| formula | space group | system | functional | remark | result | observed |
|---|---|---|---|---|---|---|
| trigonal ordered Ga$_{0.5}$Al$_{0.5}$N | P3m1 | on the lattice of InAlN2 | PBEsol | - | harmonic mean of the directional hole effective masses 0.454 m_e | - |
| B1 FRb | - | - | rSCAN | doubtful | harmonic mean of the directional hole effective masses 2.880 m_e | - |
| rhombohedral ordered In$_{0.4}$Al$_{0.6}$P$_{0.8}$As$_{0.2}$ | R3m | - | LDA | - | harmonic mean of the directional hole effective masses 0.254 m_e | - |
| rhombohedral BLuSe$_3$ | R-3c | - | LDA | - | harmonic mean of the directional hole effective masses 0.427 m_e; G$_{VRH}$ 25.80 GPa; Young's modulus E in the Hill approximation 68.46 GPa; C$_{11}$ 120.7 GPa; C$_{12}$ 60.81 GPa | - |
| cubic ordered RbI$_{0.75}$Br$_{0.25}$ | Pm-3m | - | optB88-vdW | - | harmonic mean of the directional hole effective masses 1.123 m_e; G$_{VRH}$ 6.33 GPa; Young's modulus E in the Hill approximation 16.31 GPa; maximum phonon frequency at Γ (simulation cell) 95.74 cm^-1; formation energy referenced to the Fm-3m phases of RbI and RbBr 12.86 meV/atom; Hill-averaged Poisson ratio 0.288 | - |
| ScAlN2 | P3m1 | -1.5% biaxial strain in the (0001) plane | PBEsol | doubtful | harmonic mean of the directional hole effective masses 3.199 m_e | - |
| rhombohedral ordered Sc$_{0.5}$In$_{0.5}$N | R-3m | - | PBE | - | harmonic mean of the directional hole effective masses 0.415 m_e | - |
| MgO | Fm-3m | -1.6% uniaxial strain along [001] | rev-vdW-DF2 | - | harmonic mean of the directional hole effective masses 0.857 m_e; strain energy E$_s$ 2.019 meV/atom; uniaxial stress (+ tensile, − compressive) -4.348 GPa | - |
| antifluorite Na$_2$S | - | - | PW91 | doubtful | harmonic mean of the directional hole effective masses 0.924 m_e | - |
| tetragonal ordered Mg$_{0.5}$Zn$_{0.5}$O | P4/mmm | - | PBEsol | - | harmonic mean of the directional hole effective masses 0.741 m_e; G$_{VRH}$ 96.02 GPa; Young's modulus E in the Hill approximation 243.2 GPa; C$_{11}$ 311.5 GPa; C$_{12}$ 85.47 GPa | - |
| tetragonal BeZnS$_2$ (beryllium zinc sulfide) | P-4m2 | - | PBEsol | - | harmonic mean of the directional hole effective masses 0.432 m_e; G$_{VRH}$ 46.62 GPa; Young's modulus E in the Hill approximation 118.9 GPa; C$_{11}$ 157.4 GPa; C$_{12}$ 36.20 GPa | - |
| ZnO (zinc oxide) | - | +2% biaxial strain in the (0001) plane | PBEsol | - | harmonic mean of the directional hole effective masses 0.400 m_e; G$_{VRH}$ 40.78 GPa; Young's modulus E in the Hill approximation 111.1 GPa; C$_{11}$ 197.7 GPa; C$_{12}$ 115.8 GPa | unstrained ZnO (P63mc): hole mass 0.59 m_e (overall value), Young's modulus 125 GPa (polycrystal, 298 K); unstrained ZnO (wurtzite, P63mc): shear modulus 45 GPa; unstrained ZnO (zincite, P63mc): C11 209.7 GPa (single crystal, 298 K), C12 121.1 GPa (single crystal, 298 K) |
| cubic BaF$_2$ | - | at 10 GPa | PBEsol+D3(BJ) | doubtful | harmonic mean of the directional hole effective masses 2.746 m_e | - |
| rhombohedral ordered In$_{0.5}$Al$_{0.5}$N | R3m | -1.5% biaxial strain in the (0001) plane | PBE | - | harmonic mean of the directional hole effective masses 0.352 m_e | - |
| spinel Ga$_2$MgO$_4$ | - | - | PBE | - | harmonic mean of the directional hole effective masses 1.458 m_e | - |
| cubic Li$_3$Sb | - | +3.6% shear strain between [001] and [110] | r2SCAN | - | harmonic mean of the directional hole effective masses 0.308 m_e; strain energy E$_s$ 3.786 meV/atom; σ$_{shear}$ 1.896 GPa | - |
| perovskite KMgF3 | Pm-3m | at 3 GPa | PW91 | doubtful | harmonic mean of the directional hole effective masses 2.431 m_e | - |
| ZnSe (zinc selenide) | - | +0.75% biaxial strain in the (001) plane | AM05 | - | harmonic mean of the directional hole effective masses 0.232 m_e; strain energy E$_s$ 0.570 meV/atom; ⟨σ$_∥$⟩ (tension positive) 0.508 GPa | unstrained ZnSe (zincblende, F-43m): hole mass 0.6 m_e |
| zinc-blende InP | F-43m | +1.5% uniaxial strain along [001] | rev-vdW-DF2 | doubtful: the gap is so narrow that the bands may be inverted | harmonic mean of the directional hole effective masses 0.061 m_e | unstrained InP (F-43m): hole mass 0.56 m_e (300 K) |
| InAl3Sb2As2 | P-4m2 | - | PBE+D3(BJ) | - | harmonic mean of the directional hole effective masses 0.158 m_e | - |
| trigonal Ge$_2$SbScTe$_5$ | P3m1 | -1.2% biaxial strain in the (0001) plane | LDA | doubtful: the gap is so narrow that the bands may be inverted | harmonic mean of the directional hole effective masses 0.072 m_e | - |
| GaP (gallium phosphide) | - | at 1 GPa | PW91 | - | harmonic mean of the directional hole effective masses 0.209 m_e | GaP (F-43m) at ambient pressure: hole mass 0.5 m_e (mean value) |
| Al3SbAs2 | I-4m2 | - | PBEsol | - | harmonic mean of the directional hole effective masses 0.205 m_e; G$_{VRH}$ 34.93 GPa; Young's modulus E in the Hill approximation 88.86 GPa; C$_{11}$ 119.0 GPa; C$_{12}$ 27.54 GPa | - |
| hexagonal Na3Sb | P63/mmc | -2% biaxial strain in the (0001) plane | r2SCAN | - | harmonic mean of the directional hole effective masses 0.367 m_e; strain energy E$_s$ 4.683 meV/atom; ⟨σ$_∥$⟩ (tension positive) -1.354 GPa | - |